DFT results

## ZrTiSi2 (space group Pmn21)
DFT (PBE) results
conventional cell volume: 130.8 Å³
number of atoms in the cell: 8

## VFeBi (space group F-43m)
r2SCAN+rVV10 results
volume of the conventional unit cell (Z = 4): 203.3 Å³
volume per atom: 16.94 Å³